PdSnSe4 in C2/m, p-type transport / r²SCAN+SOC (remark: The undoped crystal's own electrons and holes change the coefficient by 10 μV/K or more up to 10¹⁹ per cm³ at 300 K, up to 10¹⁹ at 600 K and up to 10²⁰ at 900 K, and the second set's often at heavier doping and lower temperature too. Those values, of which some even have their sign reversed, hang on the gap, and on giving electrons and holes the same relaxation time. r2SCAN usually makes a gap too narrow. HSE06 gives these bands a gap of 0.32 eV) / Seebeck coefficient S at T = 600 K and doping concentration 1e+18 cm⁻³: -13 μV/K / Seebeck coefficient S at T = 600 K and doping concentration 1e+19 cm⁻³: 32 μV/K / Seebeck coefficient S at T = 600 K and doping concentration 1e+20 cm⁻³: 103 μV/K
pekovite (SrSi2B2O8), p-type transport / HSE06+SOC (remark: The holes are so heavy that they may hop rather than move in bands, which the calculation assumes) / Seebeck coefficient S at T = 600 K and doping concentration 1e+18 cm⁻³: 858 μV/K / Seebeck coefficient S at T = 600 K and doping concentration 1e+19 cm⁻³: 659 μV/K / Seebeck coefficient S at T = 600 K and doping concentration 1e+20 cm⁻³: 461 μV/K / Seebeck coefficient S at T = 600 K and doping concentration 1e+21 cm⁻³: 262 μV/K